Calculated properties

When SSeZn$_{2}$ (space group No. 156) is calculated with DFT-LDA, the unit-cell volume is 82.14 Å³, the number of formula units Z is 1 and the volume per atom is 20.53 Å³.
When CN$_{2}$Ti$_{6}$ (space group No. 136) is calculated with DFT (r2SCAN), the unit-cell volume is 225.7 Å³ and the number of atoms in the cell is 18.
We ran DFT-LDA on AlBiO3 (space group C2/m) and found that its unit-cell volume is 235.6 Å³ and its number of atoms in the cell is 20.
When AlGaNi$_{3}$Ta (space group No. 51) is calculated with DFT (PBEsol), the unit-cell volume (Z = 2) is 149.3 Å³ and the volume per atom is 12.44 Å³.
We ran optPBE-vdW on ZnMnPd6 (space group P4/mmm) and found that its unit-cell volume (8 atoms) is 121.2 Å³ and its volume per atom is 15.16 Å³.
We ran HSE06+D3 on chalcopyrite cadmium silicon diarsenide (space group No. 122) and found that its unit-cell volume is 367.8 Å³ and its number of atoms in the cell is 16.
When Ag$_{3}$Mg$_{4}$ (space group No. 139) is calculated with DFT (r2SCAN), the unit-cell volume is 260.5 Å³, the number of atoms in the cell is 14 and the volume per atom is 18.61 Å³.
When Cu$_{2}$MgSnTe$_{4}$ (space group No. 111) is calculated with PET-MAD-S 1.6 (machine-learned potential), the unit-cell volume is 240.3 Å³, the number of formula units Z is 1 and the volume per atom is 30.04 Å³.